* La4Sb2Te [I4/mmm]: r2SCAN+rVV10 width of the photon-energy interval showing hyperbolic behaviour 0.00 eV, CIELAB chroma 2, CIE 1976 lightness (L*) 65, a* (CIE 1976 L*a*b*) 0.00, b* color value (+ yellow, − blue) 2, lowest plasma energy E_p over electric-field directions 1.36 eV